Calculated properties

We ran DFT (PBEsol) on Mg3Zn2O5 (space group Immm) and found that its wavenumber of the lowest-lying optical phonon at the Brillouin zone centre (negative if imaginary) is 127.1 1/cm, its isotropic average of the lattice thermal conductivity tensor at 300 K is 11.93 W/(m K) and its directionally averaged lattice thermal conductivity at 300 K without isotope scattering is 12.14 W/(m K).
We ran DFT (PBEsol) on Pt2CuZn (space group P4/mmm) and found that its DOS near E_F (about ±0.2 eV) is 0.489 states/eV per atom, its Fermi-surface average of v_F is 5.492 10⁵ m/s, its VRH shear modulus G is 68.16 GPa, its Young's modulus (Voigt–Reuss–Hill average) is 184.8 GPa, its C11 is 294.5 GPa and its C12 is 174.7 GPa.